Task: estimate the HSE06 + spin-orbit coupling result for the In0.0625Al0.0625Ga0.875N/In0.1875Al0.4375Ga0.375N heterojunction, strained to Mg0.0625Zn0.9375O (0001).
Answer: electron barrier from the first layer into the second 0.119 eV, calculated first layer's gap 2.992 eV and calculated second layer's gap 3.208 eV

Task: estimate the HSE06 + spin-orbit coupling result for Ge/Si on Si0.75Ge0.25(001).
Answer: electron barrier from the first layer into the second -0.548 eV, hole barrier from the first layer into the second 0.926 eV, calculated first layer's gap 0.583 eV and calculated second layer's gap 0.961 eV
Experiment gives the interface of Ge with Si a valence band offset of 0.17 eV (in size, Ge grown on crystalline Si, Ge likely amorphous, synchrotron photoemission). Experiment gives the interface of Si with Ge a conduction band offset of 0.05 eV (in size, (001) face, Ge deposited by CVD on (001) Si, probably not pseudomorphic, reverse-bias capacitance).

Task: estimate the HSE06 + spin-orbit coupling result for the In0.8125Ga0.1875As/In0.1875Ga0.8125Sb heterojunction, strained to In0.75Al0.25As (001).
Answer: electron barrier from the first layer into the second 0.866 eV, hole barrier from the first layer into the second -0.770 eV, calculated first layer's gap 0.406 eV and calculated second layer's gap 0.502 eV

Task: estimate the HSE06 + spin-orbit coupling result for the Si0.625Ge0.375/Si0.9375Sn0.0625 heterojunction, strained to Si0.75Ge0.25 (001).
Answer: electron barrier from the first layer into the second -0.147 eV, hole barrier from the first layer into the second 0.139 eV, calculated first layer's gap 0.976 eV and calculated second layer's gap 0.967 eV

Task: estimate the a dielectric-dependent hybrid + spin-orbit coupling result for the KNbO3/LaScO3 heterojunction, strained to SrZr0.5Sn0.5O3 (001) (remark: this method failed a lab check: barrier for electrons).
Answer: electron barrier from the first layer into the second 3.058 eV

Q: What does HSE06 + spin-orbit coupling give for In0.6875Al0.3125As/In0.875Ga0.125As0.5625P0.4375 on In0.6875Ga0.3125As(001)?
A: The electron barrier from the first layer into the second is -0.206 eV, the hole barrier from the first layer into the second is 0.00937 eV, the calculated first layer's gap is 0.982 eV and the calculated second layer's gap is 0.785 eV.

Task: estimate the HSE06 + spin-orbit coupling result for the InAs/In0.0625Al0.625Ga0.3125Sb heterojunction, strained to GaSb (001).
Answer: electron barrier from the first layer into the second 1.393 eV, hole barrier from the first layer into the second -0.380 eV, calculated first layer's gap 0.263 eV and calculated second layer's gap 1.276 eV

Task: estimate the a dielectric-dependent hybrid + spin-orbit coupling result for the β-AlIn0.5Ga0.5O3/β-Al0.5In0.5GaO3 heterojunction, strained to β-AlIn0.5Ga0.5O3 (010).
Answer: electron barrier from the first layer into the second -0.164 eV, calculated first layer's gap 5.136 eV and calculated second layer's gap 4.693 eV

Q: What does HSE06 + spin-orbit coupling give for the In0.25Ga0.75As/In0.0625Al0.625Ga0.3125As0.875Sb0.125 heterojunction, strained to In0.25Ga0.75As (001)?
A: The electron barrier from the first layer into the second is 0.698 eV, the hole barrier from the first layer into the second is 0.165 eV, the calculated first layer's gap is 0.883 eV and the calculated second layer's gap is 1.75 eV.

Task: estimate the HSE06 + spin-orbit coupling result for the Zn0.1875Cd0.8125Se/Zn0.375Mg0.625S0.1875Se0.8125 heterojunction, strained to InP (001).
Answer: electron barrier from the first layer into the second 0.937 eV, hole barrier from the first layer into the second 0.576 eV, calculated first layer's gap 1.46 eV and calculated second layer's gap 2.97 eV

Task: estimate the HSE06 + spin-orbit coupling result for the Al0.0625Ga0.9375As/AlAs0.9375Sb0.0625 heterojunction, strained to GaAs (001).
Answer: electron barrier from the first layer into the second 0.024 eV, hole barrier from the first layer into the second 0.381 eV, calculated first layer's gap 1.373 eV and calculated second layer's gap 1.778 eV

Q: What does HSE06 + spin-orbit coupling give for the ZnSe0.625Te0.375/InP heterojunction, strained to InP (110) (remark: this method failed a lab check: barrier for electrons)?
A: The electron barrier from the first layer into the second is -0.399 eV.